First-principles data

ZnMn2O4 (zinc manganese oxide) (space group Imma), under biaxial strain of +0.5% in the (001) plane by GGA-PBE => d_max from O to its first coordination shell 2.196 angstrom